Computed values

Task: estimate the r²SCAN+U result for cubic Ni6SiO8 (Fm-3m).
Answer: largest site-resolved magnetic moment 1.66 μB, μ_0M_s 0.00 T and energy gain of the FM state over the most stable alternative spin configuration -96.1 meV per magnetic atom

Q: What does r2SCAN meta-GGA give for orthorhombic YV6W (Pmmn) (remark: the magnetic order is undecided)?
A: The largest site-resolved magnetic moment is 1.29 μB, the μ_0M_s is 0.00 T and the absolute spin polarisation at the Fermi level is 1 %.

Q: What does HSE06 hybrid DFT give for Ruddlesden–Popper Sr3V2O7?
A: The largest site-resolved magnetic moment is 0.75 μB, the μ_0M_s is 0.00 T and the energy gain of the FM state over the most stable alternative spin configuration is -53 meV per magnetic atom.

Q: What does r2SCAN meta-GGA give for rock-salt VN (Fm-3m)?
A: The largest site-resolved magnetic moment is 1.05 μB, the μ_0M_s is 0.00 T, the absolute spin polarisation at the Fermi level is 0.00 % and the energy gain of the FM state over the most stable alternative spin configuration is -141 meV per magnetic atom.

Q: What does r2SCAN meta-GGA give for tetragonal HfMoFe4Ga2 (P4/mmm)?
A: The largest site-resolved magnetic moment is 2.23 μB, the μ_0M_s is 0.00 T, the absolute spin polarisation at the Fermi level is 0.00 % and the energy gain of the FM state over the most stable alternative spin configuration is -165 meV per magnetic atom.

Q: What does r2SCAN meta-GGA give for tetragonal Mn2IrPd2Zn (P4/mmm)?
A: The largest site-resolved magnetic moment is 3.93 μB, the μ_0M_s is 0.05 T, the absolute spin polarisation at the Fermi level is 11 % and the energy gain of the FM state over the most stable alternative spin configuration is -200 meV per magnetic atom.

Task: estimate the r²SCAN+rVV10 result for rhombohedral PaV3O6 (R3).
Answer: largest site-resolved magnetic moment 1.88 μB, μ_0M_s 0.20 T and energy gain of the FM state over the most stable alternative spin configuration -79 meV per magnetic atom

Q: What does r2SCAN meta-GGA give for hexagonal Fe3GaB2 (P6/mmm)?
A: The largest site-resolved magnetic moment is 2.08 μB, the μ_0M_s is 0.00 T, the absolute spin polarisation at the Fermi level is 0.00 % and the energy gain of the FM state over the most stable alternative spin configuration is -67 meV per magnetic atom.

Task: estimate the r²SCAN+U result for tetragonal Ni15AlO16 (P4/mmm).
Answer: largest site-resolved magnetic moment 1.67 μB

Task: estimate the r2SCAN meta-GGA result for tetragonal Ru2SiO6 (P-42_1m).
Answer: largest site-resolved magnetic moment 0.95 μB, μ_0M_s 0.00 T and absolute spin polarisation at the Fermi level 0.00 %

Task: estimate the r²SCAN+rVV10 result for hexagonal Ti9S10 (P6_3/mmc) (remark: the magnetic order is undecided).
Answer: largest site-resolved magnetic moment 0.51 μB, μ_0M_s 0.00 T, absolute spin polarisation at the Fermi level 0.00 % and energy gain of the FM state over the most stable alternative spin configuration -1 meV per magnetic atom

Task: estimate the r2SCAN meta-GGA result for monoclinic NiPd5 (C2/m).
Answer: largest site-resolved magnetic moment 1.26 μB, μ_0M_s 0.35 T, absolute spin polarisation at the Fermi level 64 % and energy gain of the FM state over the most stable alternative spin configuration 54 meV per magnetic atom

Q: What does r2SCAN meta-GGA give for Gd3Pd4Si4 (Immm)?
A: The largest site-resolved magnetic moment is 7.11 μB, the μ_0M_s is 0.00 T, the absolute spin polarisation at the Fermi level is 0.00 % and the energy gain of the FM state over the most stable alternative spin configuration is -7 meV per magnetic atom.

Q: What does HSE06 hybrid DFT give for orthorhombic Ca23CuF48 (Cmmm) (remark: the magnetic order is undecided)?
A: The largest site-resolved magnetic moment is 0.84 μB and the μ_0M_s is 0.01 T.

Q: What does r2SCAN meta-GGA give for tetragonal HfNbO4 (I4_1md)?
A: The largest site-resolved magnetic moment is 0.46 μB and the μ_0M_s is 0.00 T.

Q: What does r2SCAN meta-GGA give for tetragonal MnAlSn (P4/nmm)?
A: The largest site-resolved magnetic moment is 3.32 μB, the μ_0M_s is 0.00 T, the absolute spin polarisation at the Fermi level is 0.00 % and the energy gain of the FM state over the most stable alternative spin configuration is -20 meV per magnetic atom.